Simulation summary

## Ti3IrN (titanium iridium nitride) [Cmcm]
r²SCAN results
λ_dip (reflectance): 440 nm
reflectance at the local minimum of the reflection spectrum: 46 %

## La2PdPt3Al2 intermetallic [P3m1]
r²SCAN results
λ_dip (reflectance): 520 nm
reflectance at the local minimum of the reflection spectrum: 37 %

## SrPtBi3 intermetallic [Pmn2_1]
r2SCAN+rVV10 results
λ_dip (reflectance): 500 nm
reflectance at the local minimum of the reflection spectrum: 47 %

## KZrS2 (potassium zirconium sulfide) [R-3m]
r²SCAN results
λ_dip (reflectance): 660 nm
reflectance at the local minimum of the reflection spectrum: 8 %

## Rh6Zn5In intermetallic [Immm]
r²SCAN results
λ_dip (reflectance): 630 nm
reflectance at the local minimum of the reflection spectrum: 47 %

## YScRh2 intermetallic [P4/mmm]
r²SCAN results
λ_dip (reflectance): 450 nm
reflectance at the local minimum of the reflection spectrum: 28 %

## Zr5Ru4Ir intermetallic [P4/mmm]
r²SCAN results
λ_dip (reflectance): 500 nm
reflectance at the local minimum of the reflection spectrum: 46 %

## Ca12Cu6Al [Im-3]
r²SCAN results
λ_dip (reflectance): 660 nm
reflectance at the local minimum of the reflection spectrum: 63 %

## Y4GeSb2As [P2/m]
r2SCAN+rVV10 results
λ_dip (reflectance): 480 nm
reflectance at the local minimum of the reflection spectrum: 28 %

## AgInGa intermetallic [Pmmm]
r²SCAN results
λ_dip (reflectance): 700 nm
reflectance at the local minimum of the reflection spectrum: 71 %

## Sc4Rh2Ga [R-3m]
r²SCAN results
λ_dip (reflectance): 420 nm
reflectance at the local minimum of the reflection spectrum: 38 %

## SrIrSb (strontium iridium antimonide) [Pnma]
r²SCAN results
λ_dip (reflectance): 480 nm
reflectance at the local minimum of the reflection spectrum: 32 %

## Fe [P6_3/mmc]
r²SCAN results
λ_dip (reflectance): 530 nm
reflectance at the local minimum of the reflection spectrum: 53 %

## YRhSn intermetallic [Pnma]
r²SCAN results
λ_dip (reflectance): 720 nm
reflectance at the local minimum of the reflection spectrum: 43 %

## Ca8ZnGa2 [C2/m]
r²SCAN results
λ_dip (reflectance): 580 nm
reflectance at the local minimum of the reflection spectrum: 53 %

## VCrRhPt intermetallic [I-4m2]
r²SCAN results
λ_dip (reflectance): 720 nm
reflectance at the local minimum of the reflection spectrum: 58 %

## CaGaGe [Imm2]
r²SCAN results
λ_dip (reflectance): 570 nm
reflectance at the local minimum of the reflection spectrum: 40 %

## Y5Pd2As (yttrium palladium arsenide) [I4/mcm]
r²SCAN results
λ_dip (reflectance): 450 nm
reflectance at the local minimum of the reflection spectrum: 28 %

## MnRu2As (manganese ruthenium arsenide) [Fm-3m]
r²SCAN results
λ_dip (reflectance): 630 nm
reflectance at the local minimum of the reflection spectrum: 47 %

## LaZnSb [P3m1]
r2SCAN+rVV10 results
λ_dip (reflectance): 450 nm
reflectance at the local minimum of the reflection spectrum: 41 %

## La4P3O4 [Amm2]
r²SCAN results
λ_dip (reflectance): 620 nm
reflectance at the local minimum of the reflection spectrum: 17 %

## MnFe3 [I4/mmm]
r²SCAN results
λ_dip (reflectance): 480 nm
reflectance at the local minimum of the reflection spectrum: 45 %

## CuPdIrS4 (copper palladium iridium sulfide) [Imma]
r²SCAN results
λ_dip (reflectance): 520 nm
reflectance at the local minimum of the reflection spectrum: 33 %

## Pd2HfGa [P63/mmc]
r²SCAN results
λ_dip (reflectance): 610 nm
reflectance at the local minimum of the reflection spectrum: 27 %